Simulation summary

Calculations on MnGeO3 in Pbca with optB86b-vdW yield a ΔH_f of -1.66 eV per atom.

With r2SCAN+U, we obtain for Ca2ScMoO6 in P21/c a magnitude of the Sc quadrupole coupling constant of 16.7 MHz, a highest ν_NQR(Sc) of 3.56 MHz, a zz component of the Mo electric-field-gradient tensor in its principal axis system of 7.63 ×10²¹ V/m², a (V_xx − V_yy)/V_zz at the Mo site of 0.26, a magnitude of the Mo quadrupole coupling constant of 4.06 MHz and a highest ν_NQR(Mo) of 1.20 MHz.

Calculations on wurtzite AlSb with r²SCAN (remark: signs depend on the cell's orientation) yield a second harmonic generation (SHG) coefficient d33 of 72.5 pm/V and a second harmonic generation (SHG) coefficient d31 of -22.5 pm/V.

With r2SCAN+rVV10, we obtain for P6/mmm VB2(10-12) on Pm-3m Ti3InN(100) a work per unit area to separate the interface into two free surfaces of 4.67 J/m^2, a d_min (film–substrate) of 1.99 Å and a contact potential difference Φ(VB2) − Φ(Ti3InN) of 0.185 eV.

Calculations on NH4InI4 in I4_1/a, no. 88 with r2SCAN+rVV10 yield a zz component of the I electric-field-gradient tensor in its principal axis system of 57.3 ×10²¹ V/m², a (V_xx − V_yy)/V_zz at the I site of 0.15, a magnitude of the I quadrupole coupling constant of 954 MHz and a highest ν_NQR(I) of 285 MHz.

With PBEsol, we obtain for MgGaAlSeS2Te in P1, no. 1 ((001) plane strained biaxially by +0.8%) a minimum optical phonon frequency ω_min at the Γ point (imaginary modes negative) of 70.54 cm⁻¹, an average high-frequency dielectric constant of 6.237 and a long-wavelength index of refraction (isotropic average) of 2.497.

Calculations on cubic GaAs(110) on top of orthorhombic SrGd2O4(001) with r2SCAN+rVV10 with HSE06 band edges (remark: 4f levels left out) yield a valence band lineup (GaAs measured from SrGd2O4) of 2.88 eV and a conduction band lineup (GaAs measured from SrGd2O4) of -0.899 eV.

With HSE06, we obtain for zinc-site chromium (Cr(Zn)) in CdZnSe2 in P3m1, no. 156 a (+/0) thermodynamic transition level above the valence band edge of 0.21 eV and a (+/0) thermodynamic transition level below the conduction band edge of 1.55 eV.

Calculations on FeGeN2 in P63/mmc with r²SCAN yield a minimum optical phonon frequency ω_min at the Γ point (imaginary modes negative) of 74.01 cm⁻¹.

Calculations on Ca3AgGa3 in C2/m, no. 12 with r²SCAN yield an imaginary part of the interband dielectric function at 0.5 eV of 64, an imaginary part of the interband dielectric function at 0.75 eV of 37, an imaginary part of the interband dielectric function at 1 eV of 25, an imaginary part of the interband dielectric function at 1.25 eV of 21, an imaginary part of the interband dielectric function at 1.5 eV of 21 and an imaginary part of the interband dielectric function at 2 eV of 14.

With r2SCAN+U, we obtain for Mg2FeGaAl2O8 in P2221 a ΔH_f of -2.79 eV per atom.

With HSE06+SOC, we obtain for electrons in beta-KSiH3 in Pnma a maximum power factor divided by relaxation time at 300 K of 13 ×10¹⁰ W/(m K² s), a maximum power factor divided by relaxation time at 600 K of 35 ×10¹⁰ W/(m K² s) and a maximum power factor divided by relaxation time at 900 K of 55 ×10¹⁰ W/(m K² s).

Calculations on the CuReN2 (10-13) surface in P6_3/mmc, no. 194 with r²SCAN yield a surface formation energy of 2.46 J/m^2.

Calculations on Na15Ba12PtAs16 in Cm with r2SCAN+rVV10 yield a net magnetic moment μ of 0.00 Bohr magnetons per atom.

Calculations on SrScCoRuAg in I4/mmm with r²SCAN yield a cell volume per atom of 23.2 A^3/atom.

With PET-OMat-S (machine-learned potential), we obtain for Ba3Y in Cmmm, no. 65 a minimum optical phonon frequency ω_min at the Γ point (imaginary modes negative) of 20.96 cm⁻¹.

With r²SCAN, we obtain for Sc2Cu6Al in P-3m1 a width of the energy range where the principal components of Re ε differ in sign of 0.00 eV and a mean interband ε″ (800–2500 nm) of 53.

With r²SCAN, we obtain for SrZnSi in P63/mmc an energy below which phonons contribute half of the electrical resistivity at 77 K of 19 meV.

With r²SCAN, we obtain for TaRhAu2 in Pmma a zz component of the Ta electric-field-gradient tensor in its principal axis system of -1.98 ×10²¹ V/m², a magnitude of the Ta quadrupole coupling constant of 152 MHz, a highest ν_NQR(Ta) of 31.2 MHz, a zz component of the Rh electric-field-gradient tensor in its principal axis system of -8.36 ×10²¹ V/m² and a (V_xx − V_yy)/V_zz at the Rh site of 0.97.

With N12-SX, we obtain for MgPb4S5 in Immm, no. 71 a computed VBM–CBM gap of 1.10 eV.

Calculations on Cs2BeF4 in Pnma, no. 62 with r²SCAN yield an avg. Bader vol. (Cs) of 33.6 Å³, an avg. Bader vol. (Be) of 1.3 Å³ and an avg. Bader vol. (F) of 16.3 Å³.

With HSE06, we obtain for CaRu2GeAs in I4mm, no. 107 ((100) plane strained biaxially by +1%) a minimum optical phonon frequency ω_min at the Γ point (imaginary modes negative) of 146.1 cm⁻¹.

With r²SCAN, we obtain for Sc5Co2In2Ga in P4/mbm, no. 127 a maximum spin moment within an atomic sphere of 0.74 μB, an avg. spin splitting (VBM − 1 eV to VBM) of 0.037 eV, a mean spin splitting ⟨ΔE_s⟩ of the empty bands (lowest 1 eV) of 0.025 eV, a largest transport spin polarization of 13 % and a stabilization energy of the best altermagnetic state over the best competing magnetic state of -1.3 meV per magnetic atom.

With r²SCAN, we obtain for 3R-CaGe2 a ρ of 4.30 g/cm³, a decomposition energy ΔE_d (compound minus competing phases) of -48 meV per atom, a cohesive energy per atom of 3.84 eV per atom and an electronic density of states at the Fermi level N(E_F) of 0.15 per eV per atom.